Mg2Sn2Se3Te (Cm, no. 8), lattice parameters set to Mg2Pb2Se3Te values
functional: GGA-PBEsol
remark: without LO-TO splitting
highest Γ-point phonon frequency: 226 cm⁻¹

La7Mo7O30 (R-3)
functional: r2SCAN+U
remark: without LO-TO splitting
highest Γ-point phonon frequency: 877 cm⁻¹

YScCO (P6_3mc, no. 186)
functional: GGA-PBEsol
remark: without LO-TO splitting
highest Γ-point phonon frequency: 632 cm⁻¹